non-crystalline O₆₃.₆₄Zr₁₈.₁₈Al₁₈.₁₈, In dopant on an Al site (In_Al) by DFT-HSE06 (remark: this method failed its lab check; a learned potential made the glass; the carrier often lies away from the defect) -> standard deviation over sites of the transition level above valence band (+1/0) 0.19 eV
non-crystalline O₆₀Zn₂₀Sn₂₀, Li dopant on a Zn site (Li_Zn) by DFT-HSE06 (remark: this method failed its lab check; a learned potential made the glass) -> standard deviation over sites of the transition level above valence band (0/-1) 0.31 eV
non-crystalline O₆₆.₆₇Si₃₃.₃₃, Hf dopant on a Si site (Hf_Si) by DFT-HSE06 (remark: this method failed its lab check; a learned potential made the glass; HSE06 spreads holes too much in silica) -> standard deviation over sites of the transition level above valence band (+1/0) 0.17 eV, standard deviation over sites of the transition level above valence band (0/-1) 0.24 eV